DFT results

With rSCAN, we obtain for a neutral missing nitrogen atom in PtCaN (#131) (24-atom host supercell) a density of states N(E) averaged over approximately E_F ± 0.4 eV of 0.277 states/eV per atom. With HISS, we obtain for BiTa10Sb (#12) a density of states N(E) averaged over approximately E_F ± 0.4 eV of 0.472 states/eV per atom. Calculations on Mo8C3P (#89) with r²SCAN+rVV10 yield a density of states N(E) averaged over approximately E_F ± 0.4 eV of 0.640 states/eV per atom. Calculations on a gold-on-palladium substitution (next to 3 Al and 8 Mg) in AlGaPd2Mg4 (#187) (on 1 of 8 sublattice sites) with DFT-PBEsol (remark: doubtful) yield a density of states N(E) averaged over approximately E_F ± 0.4 eV of 0.258 states/eV per atom. Calculations on NiCoTa4 (#22) with MS-B86bl yield a density of states N(E) averaged over approximately E_F ± 0.4 eV of 0.888 states/eV per atom. With WC, we obtain for Al2ZnCu3 (#74) (-3.6% biaxial strain parallel to (001), zero out-of-plane strain) a density of states N(E) averaged over approximately E_F ± 0.4 eV of 0.168 states/eV per atom. With rev-vdW-DF2, we obtain for TiMo3Te8 (#12) (with the lattice vectors of Zr3TiTe8) a density of states N(E) averaged over approximately E_F ± 0.4 eV of 0.760 states/eV per atom, a spin polarisation in the vicinity of the Fermi level of 4.62 % and a largest local spin magnetic moment μ_spin of 0.985 μB. Calculations on a cobalt-on-ruthenium substitution in Zn2RuLa4 (#12) (on 1 of 4 sublattice sites) with BEEF-vdW yield a density of states N(E) averaged over approximately E_F ± 0.4 eV of 0.980 states/eV per atom. Calculations on Ru4Hf3Ge4 (#71) with DFT-r2SCAN yield a density of states N(E) averaged over approximately E_F ± 0.4 eV of 0.599 states/eV per atom. With DFT-PBEsol, we obtain for a chlorine-on-oxygen substitution in ScO (scandium monoxide) (#194) (on 1 of 18 sublattice sites) a density of states N(E) averaged over approximately E_F ± 0.4 eV of 0.336 states/eV per atom. Calculations on ZnCuRhY3Cd3 (#190) with DFT-PBEsol yield a density of states N(E) averaged over approximately E_F ± 0.4 eV of 0.641 states/eV per atom. Calculations on Y6Sb5S (#12) with DFT-r2SCAN yield a density of states N(E) averaged over approximately E_F ± 0.4 eV of 0.195 states/eV per atom. Calculations on a germanium-on-antimony substitution (9-fold site) in Pd6BaSb4 (#187) (on 1 of 12 sublattice sites) with DFT (LDA) yield a density of states N(E) averaged over approximately E_F ± 0.4 eV of 0.507 states/eV per atom. Calculations on Hg2Ba (#74) with DFT-HSE06 yield a density of states N(E) averaged over approximately E_F ± 0.4 eV of 0.635 states/eV per atom. Calculations on CuRh5Al9 (R3) with DFT-r2SCAN yield a density of states N(E) averaged over approximately E_F ± 0.4 eV of 0.412 states/eV per atom. Calculations on Ti4ZrHfN6 (#156) with r²SCAN+D3(BJ) yield a density of states N(E) averaged over approximately E_F ± 0.4 eV of 0.386 states/eV per atom.